## LiAc2NpS6 [P21/c]
r2SCAN results
electrons per atom (filled shells, Ac 6d): 1.7
electrons per atom (filled shells, Ac 5f): 0.5
band centre from the valence band top (filled shells, Ac 5f): -3.09 eV
electrons per atom (filled shells, Np 6d): 2.6
electrons per atom (filled shells, Np 5f): 3.9
band centre from the valence band top (filled shells, Np 5f): -0.92 eV

## Y6SbTe3S2 [C2/m]
r2SCAN+rVV10 results
electrons per atom (filled shells, Y 4d): 2.2
electrons per atom (filled shells, Sb 5s): 1.4
band centre from the Fermi level (filled shells, Sb 5s): -10.17 eV
electrons per atom (filled shells, Sb 5p): 3.8
band centre from the Fermi level (filled shells, Sb 5p): -3.15 eV
electrons per atom (filled shells, Te 5s): 1.6

## C14H18Cl2N2 [C2]
r2SCAN+rVV10 results
electrons per atom (filled shells, C 2p): 2.8
band centre from the valence band top (filled shells, C 2p): -4.37 eV
electrons per atom (filled shells, H 1s): 0.6
band centre from the valence band top (filled shells, H 1s): -5.63 eV
electrons per atom (filled shells, N 2p): 3.9
band centre from the valence band top (filled shells, N 2p): -7.63 eV

## Sc(NO3)3·5H2O [P-1]
r2SCAN+rVV10 results
electrons per atom (filled shells, O 2p): 4.7
band centre from the valence band top (filled shells, O 2p): -3.46 eV

## Ag3AsS4 [P-43n]
r2SCAN results
electrons per atom (filled shells, Ag 4d): 9.9
band centre from the valence band top (filled shells, Ag 4d): -3.55 eV
electrons per atom (filled shells, As 4s): 1.4
band centre from the valence band top (filled shells, As 4s): -13.80 eV
electrons per atom (filled shells, As 4p): 2.7
electrons per atom (filled shells, S 3p): 4.7

## VOF2 [P1]
r2SCAN+U results
electrons per atom (filled shells, V 3d): 2.9
band centre from the valence band top (filled shells, V 3d): -3.71 eV
electrons per atom (filled shells, O 2p): 4.6
band centre from the valence band top (filled shells, O 2p): -3.73 eV
electrons per atom (filled shells, F 2p): 5.6
band centre from the valence band top (filled shells, F 2p): -4.86 eV

## Ce2SbO2 [I4/mmm]
r2SCAN results
electrons per atom (filled shells, Sb 5p): 3.8
band centre from the Fermi level (filled shells, Sb 5p): -1.68 eV
electrons per atom (filled shells, O 2p): 4.6
band centre from the Fermi level (filled shells, O 2p): -4.70 eV

## ZrNi3Zn2 [P-3m1]
r2SCAN results
electrons per atom (filled shells, Zr 4d): 3.5
band centre from the Fermi level (filled shells, Zr 4d): -2.82 eV
electrons per atom (filled shells, Ni 3d): 8.9
band centre from the Fermi level (filled shells, Ni 3d): -2.02 eV
electrons per atom (filled shells, Zn 3d): 10
band centre from the Fermi level (filled shells, Zn 3d): -7.30 eV

## CeYbSe3 [Cmcm]
r2SCAN+rVV10 results
electrons per atom (filled shells, Se 4p): 4.5
band centre from the Fermi level (filled shells, Se 4p): -2.30 eV

## Tl2Lu3Cu5S8 [Cm]
r2SCAN results
electrons per atom (filled shells, Cu 3d): 9.7
band centre from the valence band top (filled shells, Cu 3d): -2.19 eV
electrons per atom (filled shells, S 3p): 4.8
band centre from the valence band top (filled shells, S 3p): -3.76 eV

## AgAu2Zn6 [C2/m]
r2SCAN results
electrons per atom (filled shells, Ag 4d): 9.9
band centre from the Fermi level (filled shells, Ag 4d): -5.32 eV
electrons per atom (filled shells, Au 5d): 9.8
band centre from the Fermi level (filled shells, Au 5d): -5.01 eV
electrons per atom (filled shells, Zn 3d): 10
band centre from the Fermi level (filled shells, Zn 3d): -7.55 eV

## MgAg8 [I4/mmm]
r2SCAN results
electrons per atom (filled shells, Ag 4d): 9.9
band centre from the Fermi level (filled shells, Ag 4d): -4.89 eV

## YbCuAl [P-62m]
r2SCAN results
electrons per atom (filled shells, Al 3p): 2.3
band centre from the Fermi level (filled shells, Al 3p): -2.60 eV

## ThCr2Si2-type SrCo2P2 [I4/mmm]
r2SCAN results
electrons per atom (filled shells, Co 3d): 8.0
band centre from the Fermi level (filled shells, Co 3d): -2.34 eV
electrons per atom (filled shells, P 3p): 4.0
band centre from the Fermi level (filled shells, P 3p): -4.39 eV

## Er2Ni21B6 [Fm-3m]
r2SCAN results
electrons per atom (filled shells, Er 5d): 2.5
band centre from the Fermi level (filled shells, Er 5d): -3.12 eV
electrons per atom (filled shells, Ni 3d): 8.8
band centre from the Fermi level (filled shells, Ni 3d): -2.10 eV
electrons per atom (filled shells, B 2p): 2.8
band centre from the Fermi level (filled shells, B 2p): -4.74 eV

## IrAlSi [Pmn21]
r2SCAN results
electrons per atom (filled shells, Ir 5d): 8.1
band centre from the Fermi level (filled shells, Ir 5d): -4.00 eV
electrons per atom (filled shells, Al 3p): 2.1
band centre from the Fermi level (filled shells, Al 3p): -4.79 eV
electrons per atom (filled shells, Si 3p): 2.7
band centre from the Fermi level (filled shells, Si 3p): -5.18 eV